Cr (space group Im-3m) by r2SCAN (remark: doubtful) -> unit-cell volume (2 atoms) 22.65 Å³
Zn3CaO4 (space group I-42m) by r2SCAN -> volume of the conventional unit cell 208.8 Å³, number of formula units Z 2, volume per atom 13.05 Å³
TaYO4 (space group P2_1/c) by MACE-MPA-0 (machine-learned potential) -> volume of the unit cell 161.7 Å³, number of formula units Z 2, volume per atom 13.48 Å³
AlVTa2Hf2C4 (space group P6_3/mmc) by r2SCAN -> cell volume V 253.4 Å³, number of atoms in the cell 20
CuPd2Pt (space group P4/mmm) by r2SCAN-L -> cell volume V 58.29 Å³, number of formula units Z 1
AgBS3 (space group P2_1/c) by r2SCAN -> volume of the conventional unit cell (20 atoms) 394.0 Å³
L11 CuNi by PBEsol -> volume of the unit cell (hexagonal axes) 64.10 Å³, number of formula units Z 3, volume per atom 10.68 Å³
Ta2PbBaO6 (space group P4/mmm) by PBEsol -> cell volume 133.6 Å³, number of formula units Z 1, volume per atom 13.36 Å³
full-Heusler Fe2TiSi by r2SCAN -> unit cell volume 180.2 Å³, number of formula units Z 4, volume per atom 11.27 Å³
CrAgSe2 (space group R-3m) by r2SCAN+rVV10 -> volume of the conventional unit cell (hexagonal axes, Z = 3) 234.6 Å³
HgCdBe2Te4 (space group I-4) by PBEsol+SOC -> unit-cell volume 436.2 Å³, number of formula units Z 2, volume per atom 27.26 Å³
brucite MgO2H2 (space group P-3m1) by rev-vdW-DF2 -> volume of the conventional unit cell 40.65 Å³, number of atoms in the cell 5
Ga2Ni3Fe3 (space group Fmmm) by r2SCAN -> unit cell volume (Z = 4) 377.6 Å³
CdMgSSe (space group R3m) by MS2 -> unit-cell volume (hexagonal axes) 307.5 Å³, number of atoms in the cell 12
TiS2 (space group P4_2/mnm) by PBEsol -> volume of the conventional unit cell (Z = 2) 113.5 Å³, volume per atom 18.92 Å³
MoTa2 (space group Fmmm) by EAM (force field) -> volume of the conventional unit cell 204.8 Å³, number of atoms in the cell 12